{"formula": "Lu2N", "sg": "R-3m", "case": "on the lattice of Sc2N", "xc": "r2SCAN meta-GGA", "resistivity at 300 K [μΩ cm]": 23.0}
{"formula": "V4Mo3", "sg": "R-3m", "xc": "GGA-PBEsol", "resistivity at 300 K [μΩ cm]": 10.8}
{"formula": "DyNiGe", "sg": "Pnma", "xc": "r2SCAN meta-GGA", "resistivity at 300 K [μΩ cm]": 43.0}
{"formula": "Y3ZnAl2", "sg": "P4/mmm", "xc": "r2SCAN meta-GGA", "resistivity at 300 K [μΩ cm]": 31.3}